DFT results

SevenNet-0 (machine-learned potential) run on Ag5In (P-62m) finished: unit cell volume = 112.4 Å³, number of atoms in the cell = 6
PBE run on Mg2AuAgZn2 (P-6m2) finished: conventional cell volume (6 atoms) = 106.1 Å³
HSE06 run on TiMo2RuN4 (P-3m1) finished: unit cell volume = 77.36 Å³, number of atoms in the cell = 8
PET-OMat-S (machine-learned potential) run on Au5Sb (R32) finished: unit-cell volume (hexagonal axes) = 345.1 Å³, number of atoms in the cell = 18, volume per atom = 19.17 Å³